First-principles data

r²SCAN+rVV10 predicts that BaBiCs (space group P-62m) has a total spin moment per formula unit of 0.00 μB.
HSE06 gives Sc2AlSiSe4 (space group P-3m1) a total magnetic moment of 0.00 μB/formula unit.
r²SCAN+rVV10 gives CrK2O2 (space group P-3m1) (remark: another spin order may be lower) a total spin moment per formula unit of 3.00 μB.
r²SCAN gives wurtzite BP (space group P63mc) a total spin moment of 0.00 μB per formula unit.
r²SCAN predicts that HfReW (space group Imma) has a magnetic moment per formula unit of 0.00 μB.
r²SCAN gives KPd3In2 (space group P6/mmm) a magnetic moment of 0.00 μB per formula unit.
r²SCAN+U predicts that BrCoI5Th (space group P-1) has a total magnetic moment per formula unit of 0.00 μB.
r²SCAN predicts that KRh2As2 (space group I4/mmm) has a net magnetic moment of 0.00 μB/formula unit.
r²SCAN+rVV10 predicts that NiSe5Te (space group P1) has a net moment of 0.00 μB/formula unit.
r²SCAN+rVV10 gives Janus SSeSn a magnetic moment of 0.00 μB per formula unit.
PBEsol predicts that DyOCl (space group P4/nmm) (remark: other calculations of this phase find no net moment) has a net magnetic moment of 5.00 μB per formula unit.
r²SCAN+rVV10 gives NaCaP (space group P4/nmm) a net magnetic moment of 0.00 μB/formula unit.